Simulation summary

Crystal	Symmetry	System	Functional	Remark	Result
orthorhombic TaRuP (tantalum ruthenium phosphide)	Pnma	electron carriers	r2SCAN + spin-orbit coupling	The undoped crystal's own electrons and holes change the coefficient by 10 μV/K or more up to 10²¹ per cm³ at 300 K, up to 10²¹ at 600 K and up to 10²¹ at 900 K, and the second set's often at heavier doping and lower temperature too. Those values hang on the overlap, and on giving electrons and holes the same relaxation time. r2SCAN can close a real gap. HSE06 gives these bands no gap	Seebeck coefficient at 300 K (doping 1e+18 per cm³) -1 μV/K; Seebeck coefficient at 300 K (doping 1e+19 per cm³) -1 μV/K; Seebeck coefficient at 300 K (doping 1e+20 per cm³) -1 μV/K; Seebeck coefficient at 300 K (doping 1e+21 per cm³) -2 μV/K
orthorhombic Ca₂InN (calcium indium nitride)	Cmcm	hole transport	r2SCAN + spin-orbit coupling	The undoped crystal's own electrons and holes change the coefficient by 10 μV/K or more up to 10²¹ per cm³ at 300 K, up to 10²¹ at 600 K and up to 10²¹ at 900 K, and the second set's often at heavier doping and lower temperature too. Those values hang on the overlap, and on giving electrons and holes the same relaxation time. r2SCAN can close a real gap. HSE06 gives these bands no gap	Seebeck coefficient at 300 K (doping 1e+18 per cm³) 12 μV/K; Seebeck coefficient at 300 K (doping 1e+19 per cm³) 12 μV/K; Seebeck coefficient at 300 K (doping 1e+20 per cm³) 12 μV/K
monoclinic Mg₃In₂F₈ (magnesium indium fluoride)	C2/m	hole transport	HSE06 + spin-orbit coupling	-	Seebeck coefficient at 300 K (doping 1e+18 per cm³) 577 μV/K; Seebeck coefficient at 300 K (doping 1e+19 per cm³) 379 μV/K; Seebeck coefficient at 300 K (doping 1e+20 per cm³) 189 μV/K; Seebeck coefficient at 300 K (doping 1e+21 per cm³) 48 μV/K
chalcopyrite copper gallium diselenide	I4̄2d	electron carriers	r2SCAN + spin-orbit coupling	The undoped crystal's own electrons and holes change the coefficient by 10 μV/K or more up to 10¹⁸ per cm³ at 900 K, and the second set's often at heavier doping and lower temperature too. Those values hang on the gap, and on giving electrons and holes the same relaxation time. r2SCAN usually makes a gap too narrow. HSE06 gives these bands a gap of 1.30 eV	Seebeck coefficient at 300 K (doping 1e+18 per cm³) -184 μV/K; Seebeck coefficient at 300 K (doping 1e+19 per cm³) -61 μV/K
monoclinic potassium tetrachloroaurate (KAuCl₄)	P2₁/c	electron carriers	HSE06 + spin-orbit coupling	-	Seebeck coefficient at 300 K (doping 1e+18 per cm³) -525 μV/K; Seebeck coefficient at 300 K (doping 1e+19 per cm³) -333 μV/K; Seebeck coefficient at 300 K (doping 1e+20 per cm³) -176 μV/K
monoclinic BaTiV₂O₈ (barium titanium vanadium oxide)	C2/m	hole transport	HSE06 + spin-orbit coupling	-	Seebeck coefficient at 300 K (doping 1e+18 per cm³) 666 μV/K; Seebeck coefficient at 300 K (doping 1e+19 per cm³) 467 μV/K; Seebeck coefficient at 300 K (doping 1e+20 per cm³) 271 μV/K; Seebeck coefficient at 300 K (doping 1e+21 per cm³) 91 μV/K
NdCuOTe	P4/nmm	electrons	DFT-HSE06	-	Seebeck coefficient at 300 K (doping 1e+18 per cm³) -611 μV/K; Seebeck coefficient at 300 K (doping 1e+19 per cm³) -413 μV/K; Seebeck coefficient at 300 K (doping 1e+20 per cm³) -225 μV/K; Seebeck coefficient at 300 K (doping 1e+21 per cm³) -75 μV/K
monoclinic Hf₃Pd₄As₄ (hafnium palladium arsenide)	Pm	electron carriers	r2SCAN + spin-orbit coupling	The undoped crystal's own electrons and holes change the coefficient by 10 μV/K or more up to 10²⁰ per cm³ at 300 K, up to 10²¹ at 600 K and up to 10²¹ at 900 K, and the second set's often at heavier doping and lower temperature too. Those values, of which some even have their sign reversed, hang on the overlap, and on giving electrons and holes the same relaxation time. r2SCAN can close a real gap. HSE06 gives these bands no gap	Seebeck coefficient at 300 K (doping 1e+18 per cm³) -15 μV/K; Seebeck coefficient at 300 K (doping 1e+19 per cm³) -15 μV/K; Seebeck coefficient at 300 K (doping 1e+20 per cm³) -19 μV/K; Seebeck coefficient at 300 K (doping 1e+21 per cm³) -23 μV/K